DFT results

DFT-r2SCAN run on ruthenium trioxide [P6322, No. 182] finished: magnetic moment per formula unit = 0.00 μB